r2SCAN meta-GGA gives La4PtSeTeS (Imma) a unit cell volume (32 atoms) of 942.7 Å³ and a volume per atom of 29.46 Å³.
DFT-LDA gives MoOI4 (I4/m) a volume of the conventional unit cell (Z = 2) of 327.5 Å³.
EAM (force field) predicts that Ni2Au (Fd-3m) has a conventional cell volume (Z = 8) of 312.4 Å³ and a volume per atom of 13.02 Å³.
DFT-LDA predicts that PbS (Pm-3m) has a volume of the unit cell of 44.33 Å³ and a number of atoms in the cell of 2.
r2SCAN meta-GGA gives Li7NbO6 (R3) a unit cell volume (hexagonal axes) of 383.9 Å³ and a number of formula units Z of 3.
MACE-MPA-0 (machine-learned potential) gives TiFe2In (P4/mmm) a unit-cell volume of 57.59 Å³, a number of formula units Z of 1 and a volume per atom of 14.40 Å³.
optB88-vdW predicts that SrSn2SbAs (C2/m) has a volume of the unit cell (Z = 4) of 647.5 Å³.
DFT (PBE) predicts that C14 ScFe2 (P6_3/mmc) has a conventional cell volume of 168.1 Å³ and a number of atoms in the cell of 12.
r²SCAN+U gives CrRuF7 (P2_1/m) a cell volume V (Z = 2) of 237.1 Å³.
DFT (PBEsol) gives Ti2Ag (I4/mmm) a volume of the conventional unit cell of 99.60 Å³, a number of atoms in the cell of 6 and a volume per atom of 16.60 Å³.
DFT (PBEsol) predicts that Ba2SnPbO6 (Fm-3m) has a cell volume V (Z = 4) of 592.8 Å³.
r2SCAN meta-GGA gives YbC2 (I4/mmm) a volume of the conventional unit cell of 83.76 Å³ and a number of atoms in the cell of 6.
rev-vdW-DF2 gives MAX-phase V2GeC a unit-cell volume (Z = 2) of 94.08 Å³.
r²SCAN+U gives CoFe3V2O10 (P1) a volume of the conventional unit cell of 180.5 Å³ and a number of formula units Z of 1.
HSE06 hybrid DFT predicts that AuHg2InS4 (Pmn2_1) has a unit cell volume (Z = 2) of 410.9 Å³.
r2SCAN meta-GGA predicts that ThS2 (Fm-3m) has a unit cell volume (12 atoms) of 298.0 Å³.
DFT (PBEsol) gives B2 AuMg (Pm-3m) a cell volume V (2 atoms) of 34.49 Å³ and a volume per atom of 17.25 Å³.
r2SCAN meta-GGA gives SrCaI2Br2 (P-1) a cell volume of 437.5 Å³ and a number of atoms in the cell of 12.
PET-MAD-S 1.6 (machine-learned potential) gives RuBiAs (P2_1/c) a cell volume (Z = 4) of 251.9 Å³.
PET-MAD-S 1.6 (machine-learned potential) predicts that ReMoO6 (P4/mmm) has a volume of the conventional unit cell (Z = 1) of 106.9 Å³ and a volume per atom of 13.37 Å³.
r²SCAN+U predicts that TiVO4 (Cmmm) has a unit cell volume (12 atoms) of 121.6 Å³ and a volume per atom of 10.13 Å³.
r²SCAN+rVV10 gives Fe2PCl (P4mm) (remark: doubtful) a unit cell volume of 64.40 Å³, a number of formula units Z of 1 and a volume per atom of 16.10 Å³.
SevenNet-0 (machine-learned potential) gives SnGe2O6 (C222) a unit cell volume of 335.8 Å³, a number of formula units Z of 2 and a volume per atom of 18.65 Å³.
rev-vdW-DF2 gives ordered W0.5Mo0.5O3 (P2_1/m) a conventional cell volume of 203.9 Å³, a number of atoms in the cell of 16 and a volume per atom of 12.75 Å³.